First-principles data

[PBE+D3(BJ)] orthorhombic HfZr2TiS8 [Amm2]: unit cell volume = 528.3 Å³, number of atoms in the cell = 24
[PET-OMAD-S (machine-learned potential)] HfTi3In2Al2 [I4mm]: unit cell volume = 283.8 Å³, number of atoms in the cell = 16, volume per atom = 17.74 Å³
[rev-vdW-DF2] monoclinic Sn2As2STe4 [C2/m]: unit cell volume (Z = 2) = 507.5 Å³, volume per atom = 28.20 Å³
[BLYP] CaAl2Se4 [Cccm]: unit cell volume (Z = 4) = 776.3 Å³, volume per atom = 27.73 Å³
[DFT-r2SCAN] trigonal GaAlSb2 [P3m1]: unit cell volume (4 atoms) = 116.6 Å³
[DFT-PBE] rhombohedral Pb4S3Se [R-3m]: cell volume (hexagonal axes) = 667.6 Å³, number of formula units Z = 3, volume per atom = 27.82 Å³
[GFN1-xTB (tight binding)] W2Mo2S5Se3 [P3m1]: conventional cell volume (12 atoms) = 216.6 Å³, volume per atom = 18.05 Å³
[DFT-PBEsol] tetragonal HfWO4 [I41md]: cell volume (Z = 4) = 282.3 Å³
[DFT-r2SCAN] rhombohedral Pd3NiSn2Sb6 [R-3]: conventional cell volume (hexagonal axes) = 814.8 Å³, number of formula units Z = 3
[DFT-r2SCAN] In4AlP2As3 [Cm]: cell volume = 522.8 Å³, number of atoms in the cell = 20, volume per atom = 26.14 Å³
[SevenNet-l3i5 (machine-learned potential)] tetragonal Sc2HfGa [P4/mmm]: cell volume (Z = 1) = 86.38 Å³
[PET-OMAD-S (machine-learned potential)] rhombohedral HgPbO3 [R32]: cell volume V (hexagonal axes, Z = 6) = 434.6 Å³